Calculated properties

We ran DFT (r2SCAN) on orthorhombic Pt5IrSi3 (Amm2) and found that its electronic DOS in a window of about ±0.2 eV centered on the Fermi energy is 0.406 states/eV per atom.
When monoclinic BiGaS3 (P2_1/m) is calculated with hybrid DFT (HSE06), the calculated minimum direct energy gap is 2.44 eV and the calculated band gap including spin-orbit coupling is 1.81 eV.
We ran r2SCAN+rVV10 on triclinic C2H8Cl3CuN (P-1) and found that its electron DOS effective mass is 7.2 m0, its effective density of states at the conduction band edge at 300 K is 4.9e+20 cm^-3, its energy separation to the next conduction band of the same spin is 0.01 eV, its energy offset to the CBM of the other spin channel is 0.00 eV, its effective mass of a hole (m*h) is 18 m0 and its hole DOS effective mass is 7.1 m0.
When La6As2TeSe3 (C2/m) is calculated with r2SCAN+rVV10, the principal component of the electric field gradient at the arsenic site is 0.88 ×10²¹ V/m², the (Vxx − Vyy)/Vzz at the As site is 0.00, the As quadrupolar coupling constant CQ (absolute value) is 6.63 MHz, the highest pure quadrupole resonance frequency of arsenic is 3.31 MHz, the principal component of the electric field gradient at the tellurium site is 1.12 ×10²¹ V/m² and the (Vxx − Vyy)/Vzz at the Te site is 0.09.